compound; space group; method; result
CoAg2Cu2; I4/mmm, tetragonal; DFT (PBEsol); "volume of the conventional unit cell (10 atoms) 133.0 Å³; volume per atom 13.30 Å³"
Zr3Mo; Cmmm, orthorhombic; PET-OMAD-S (machine-learned potential); cell volume V (16 atoms) 317.8 Å³
CsK2AsO4; I-42m, tetragonal; r2SCAN meta-GGA; "unit cell volume (Z = 2) 323.6 Å³; volume per atom 20.22 Å³"
LuCu; Pnma; r2SCAN+rVV10; unit cell volume (Z = 4) 155.6 Å³
potassium metaborate; I-42d, tetragonal; r2SCAN+D3(BJ)-ATM; "conventional cell volume (Z = 4) 159.0 Å³; volume per atom 9.936 Å³"
Cu3Bi2; P-3m1, trigonal; PBE+D3(BJ); "cell volume V 98.63 Å³; number of atoms in the cell 5"
Pr5Pt3; P6_3/mcm, hexagonal; r2SCAN meta-GGA; "unit cell volume 431.7 Å³; number of formula units Z 2; volume per atom 26.98 Å³"
GaSi2Sb; I-42d, tetragonal; r2SCAN+rVV10; unit cell volume (16 atoms) 386.6 Å³